Simulation summary

cubic MgSeO (P213) was studied in DFT-LDA (remark: doubtful: it includes the strain energy of another functional's geometry), where its energy of mixing from MgO2 and MgSe2 in the Pa-3 structure equals -21.86 meV/atom.